First-principles data

CuIn2BiSe2 [I-4m2] was studied in r²SCAN, where its cell volume V equals 346.2 Å³ and its number of atoms in the cell equals 12.
Zr4Ni2In5 [#10] was studied in r²SCAN, where its cell volume V (11 atoms) equals 223.5 Å³ and its volume per atom equals 20.32 Å³.
Within r²SCAN, Bi12PoO20 [#197] is found to have a unit-cell volume (66 atoms) of 1101 Å³.
Within MACE-MPA-0+D3(BJ) (machine-learned potential), InSbCl3I3 [#143] is found to have a volume of the unit cell (Z = 1) of 296.2 Å³.
Cs2TlScCl6 [#123] was studied in PBEsol, where its conventional cell volume equals 323.9 Å³ and its number of formula units Z equals 1.
TaGeSi [#107] was studied in r²SCAN, where its unit cell volume equals 91.78 Å³, its number of atoms in the cell equals 6 and its volume per atom equals 15.30 Å³.
Within MACE-MPA-0 (machine-learned potential), ordered Ta1.5Nb1.5C2 [#156] is found to have a unit cell volume (10 atoms) of 133.0 Å³.
NbSi2C3 [#156] was studied in PBEsol, where its cell volume V equals 137.8 Å³ and its number of atoms in the cell equals 12.
Within PET-MAD-S 1.6+D3(BJ) (machine-learned potential), RbMg3CdP3 [#25] is found to have a unit cell volume of 191.2 Å³ and a number of atoms in the cell of 8.
FeScRuO5 [#12] was studied in r2SCAN+U, where its unit cell volume equals 408.6 Å³ and its number of atoms in the cell equals 32.
Within r²SCAN, MgZr2 [#166] is found to have a unit cell volume (hexagonal axes, 9 atoms) of 211.6 Å³.
Sr3Mg8Mn(PO4)8 [#147] was studied in PBE0, where its cell volume V equals 701.5 Å³, its number of formula units Z equals 1 and its volume per atom equals 13.49 Å³.
Within r²SCAN, RaPtSi3 [#107] is found to have a volume of the unit cell (Z = 2) of 207.7 Å³ and a volume per atom of 20.77 Å³.
Within PBE, ordered Hf0.25Zr0.75O2 [#115] is found to have a unit cell volume of 137.9 Å³ and a number of atoms in the cell of 12.
Within r2SCAN+rVV10, Ag2SnTe2 [#13] is found to have a cell volume of 544.2 Å³, a number of formula units Z of 4 and a volume per atom of 27.21 Å³.
Within r²SCAN, BiGaTeO6 [#163] is found to have a unit-cell volume of 231.3 Å³, a number of atoms in the cell of 18 and a volume per atom of 12.85 Å³.
Within SevenNet-0 (machine-learned potential), dinickel boride (Ni2B) [#194] is found to have a conventional cell volume (Z = 2) of 56.69 Å³.
YZrZn2 [#38] was studied in HISS, where its unit cell volume (8 atoms) equals 169.3 Å³.
Within r²SCAN, VNbN2 [#156] is found to have a unit cell volume (Z = 1) of 47.95 Å³.
Cd4Mg3S2Se5 [#160] was studied in r²SCAN, where its cell volume (hexagonal axes) equals 888.0 Å³ and its number of atoms in the cell equals 42.
Within PBEsol, SrB2PbO6 [#148] is found to have a cell volume (hexagonal axes) of 377.3 Å³, a number of formula units Z of 3 and a volume per atom of 12.58 Å³.
CoNi2SO6 [R3] was studied in PBE, where its unit-cell volume (hexagonal axes, 30 atoms) equals 291.7 Å³.
Li2ThMn4Ge4 [I4/mmm] was studied in r²SCAN, where its cell volume equals 403.5 Å³ and its number of atoms in the cell equals 22.
Ac2CoMnO6 [#225] was studied in r2SCAN+U, where its volume of the conventional unit cell equals 490.0 Å³ and its number of atoms in the cell equals 40.